{"formula": "yttrium nickel platinum silicide Y2NiPtSi4", "sg": "Amm2", "xc": "DFT-r2SCAN", "remark": "metallic, and in good metals electrons carry most of the heat", "Pugh's ratio B/G": 2.15, "longitudinal sound velocity [km/s]": 5.70, "shear-wave speed c_s [km/s]": 3.05, "v_m [km/s]": 3.41, "Debye characteristic temperature [K]": 394, "minimal lattice thermal conductivity (k_min) [W/mK]": 0.99}
{"formula": "intermetallic Mg6InSn", "sg": "P4/mmm", "xc": "DFT-r2SCAN", "single-crystal elastic constant C11 [GPa]": 82.7, "single-crystal elastic constant C12 [GPa]": 28.5, "single-crystal elastic constant C13 [GPa]": 27.2, "single-crystal elastic constant C33 [GPa]": 86.8, "single-crystal elastic constant C44 [GPa]": 24.1, "single-crystal elastic constant C66 [GPa]": 24.3}
{"formula": "iron nickel boride FeNi7B4", "sg": "Cmm2", "xc": "DFT-r2SCAN", "net magnetization [μB/atom]": 0.23}
{"formula": "bismuth tin sulfide Bi2Sn3S8", "sg": "C2/m", "xc": "r2SCAN+rVV10", "hull distance [meV per atom]": 114, "cohesive energy E_c [eV atom⁻¹]": 3.47, "density ρ [g/cm3]": 5.02, "ΔE_f with SOC [eV atom⁻¹]": -0.332}
{"formula": "intermetallic MgTi2Al2", "sg": "P4/mbm", "xc": "DFT-r2SCAN", "average net Bader charge per Ti atom [e]": 0.76, "average net Bader charge per Al atom [e]": -1.43}
{"formula": "sodium titanium fluoride NaTiF5", "sg": "C2/c", "xc": "DFT-r2SCAN", "Ti–F nearest-neighbor distance [angstrom]": 1.83, "Na–F nearest-neighbor distance [angstrom]": 2.22}
{"formula": "PbCoRuO6", "sg": "P312", "xc": "r2SCAN+U", "net magnetization [μB/atom]": 0.33}
{"formula": "intermetallic BaAuZnGa2", "sg": "I-4m2", "xc": "DFT-r2SCAN", "shear modulus G [GPa]": 20.0, "elastic modulus [GPa]": 54.0, "Poisson's ratio ν": 0.35, "density ρ [g/cm3]": 7.96, "bulk modulus −V(∂P/∂V) [GPa]": 59.2, "Ranganathan–Ostoja-Starzewski anisotropy index": 1.2}
{"formula": "intermetallic Ca4AlSn3", "sg": "Pmm2", "xc": "DFT-r2SCAN", "bare Drude plasma energy [eV]": 2.35, "lowest principal unscreened plasma frequency [eV]": 0.93, "lowest bulk plasmon energy [eV]": 12.04, "solar absorptance at zero transmittance [%]": 56, "visible light transmittance of a 10 nm film [%]": 26, "spectral extent of optical hyperbolicity [eV]": 0.56}
{"formula": "lead titanium niobium oxide Pb2TiNbO6", "sg": "P4/mmm", "case": "+2% biaxial strain parallel to (001)", "xc": "HISS", "wavenumber of the lowest-lying optical phonon at the Brillouin zone centre (negative if imaginary) [cm^-1]": -69.98}
{"formula": "intermetallic ScMgAuIn", "sg": "F-43m", "xc": "DFT-r2SCAN", "enthalpy of formation [eV atom⁻¹]": -0.57}
{"formula": "magnesium cobalt chromium oxide MgCoCr4O8", "sg": "I-4m2", "case": "temp. 300 K", "xc": "r2SCAN+U", "frequency at 50% cumulative lattice thermal conductivity [cm^-1]": 85, "frequency at 90% cumulative lattice thermal conductivity [cm^-1]": 168}
{"formula": "Cs2CaPaSe4", "sg": "P2/m", "xc": "r2SCAN+rVV10", "net magnetization [μB/atom]": 0.00}
{"formula": "tantalum sulfide Ta5S8", "sg": "P312", "xc": "r2SCAN+rVV10", "DOS at the Fermi level [per eV per atom]": 0.25}
{"formula": "sodium zinc selenide Na2ZnSe2", "sg": "Ibam", "xc": "DFT-HSE06", "net magnetization [μB/atom]": 0.00}
{"formula": "barium indium selenide BaIn2Se4", "sg": "Fddd", "case": "In self-interstitial (In_i)", "xc": "r2SCAN+rVV10 with HSE06 band edges", "remark": "further charges may be stable", "no-phonon line energy for electron trapping by the defect in charge state +3 [eV]": 2.35, "d_FC (electron capture, initial charge state +3) [eV]": 1.07, "average vibrational quantum for electron capture by a centre of charge +3 [meV]": 14, "S (Huang–Rhys, lower bound) for e⁻ capture at q = +3": 75.8, "classical barrier for nonradiative electron capture in the +3 charge state [eV]": 0.38, "emission peak energy for radiative electron capture in charge state +3 [eV]": 1.28}
{"formula": "4H-silicon carbide", "case": "complex of a Si vacancy and a S-for-C substitution (VSi–SC)", "xc": "DFT-HSE06", "remark": "S_C–v_Si can rearrange into a lower defect; v_Si can rearrange into a lower defect", "association energy (energy released on pairing) for Fermi energy at the valence band edge [eV]": 2.20, "association energy (energy released on pairing) for Fermi energy at mid-gap [eV]": 3.72, "association energy (energy released on pairing) for neutral defects [eV]": 6.20}
{"formula": "lanthanum yttrium tin carbide LaY2SnC", "sg": "P4/mmm", "xc": "DFT-r2SCAN", "mean atomic volume [Å³/atom]": 25.2}
{"formula": "potassium gallium selenide KGaSe2", "sg": "I-4m2", "case": "(112) surface plane", "xc": "r2SCAN+rVV10", "surface energy γ [J/m2]": 0.49}
{"formula": "SrAlSiH", "sg": "P3m1", "xc": "DFT-r2SCAN", "largest component of the Pockels tensor [pm/V]": 9.07, "maximum n³r [pm/V]": 275, "maximum n³r/ε with ε along the applied field [pm/V]": 15.6}
{"formula": "Ba2Mg2P2O", "sg": "I4/mmm", "xc": "DFT-r2SCAN", "mean atomic volume [Å³/atom]": 22.5}
{"formula": "intermetallic Mg2HfZrRh4", "sg": "P4/mmm", "xc": "DFT-r2SCAN", "enthalpy of formation [eV atom⁻¹]": -0.88}
{"formula": "intermetallic Ti3RhPd2", "sg": "Pmmm", "xc": "DFT-r2SCAN", "B_0 [GPa]": 175}
{"formula": "intermetallic TaRuCu", "sg": "I4mm", "xc": "DFT-PBEsol", "wavenumber of the lowest-lying optical phonon at the Brillouin zone centre (negative if imaginary) [cm^-1]": 167.0, "basal-plane ρ_e-ph at 300 K [μΩ-cm]": 25.23, "ρ_ph(300 K) along c [μΩ-cm]": 22.24, "electron-phonon coupling strength λ": 0.142, "mean free path of electrons at 300 K [nm]": 20.78}